| compound | symmetry | method | remark | result |
|---|---|---|---|---|
| monoclinic MgFeV4O12 | C2/c | r2SCAN+U | - | unit-cell volume 995.0 Å³; number of atoms in the cell 72 |
| orthorhombic Ni4ZnO5 | Immm | DFT-PBEsol | not the ground state; doubtful | unit-cell volume (Z = 2) 179.3 Å³; volume per atom 8.964 Å³ |
| tetragonal BaMg2P2 | I4/mmm | DFT-r2SCAN | - | unit-cell volume (10 atoms) 241.3 Å³; volume per atom 24.13 Å³ |
| monoclinic Al4Si4Te3S | Pm | r2SCAN+rVV10 | - | unit-cell volume 310.8 Å³; number of formula units Z 1 |
| monoclinic In6Se5S | Cm | PBE+D3(BJ) | - | unit-cell volume (24 atoms) 691.1 Å³; volume per atom 28.79 Å³ |
| tetragonal AgCu2TaSe4 | P-42m | r2SCAN+rVV10 | - | unit-cell volume 193.4 Å³; number of formula units Z 1 |
| monoclinic AgSbSe3 | C2/m | AM05 | - | unit-cell volume 549.4 Å³; number of atoms in the cell 20 |
| monoclinic Eu2SiO4 | P2_1 | DFT-r2SCAN | - | unit-cell volume (Z = 2) 204.7 Å³ |
| rhombohedral Ag3CuCl4 | R-3m | DFT (LDA) | - | unit-cell volume (hexagonal axes, 24 atoms) 439.4 Å³ |
| hexagonal MoAl3 | P6_3/mmc | DFT-r2SCAN | - | unit-cell volume (Z = 2) 119.2 Å³ |
| trigonal LaTiTeO6 | P312 | DFT-r2SCAN | - | unit-cell volume 125.2 Å³; number of atoms in the cell 9 |
| tetragonal ordered LiMg0.5Cd0.5Sb | P-4m2 | revTPSS | - | unit-cell volume (6 atoms) 145.8 Å³ |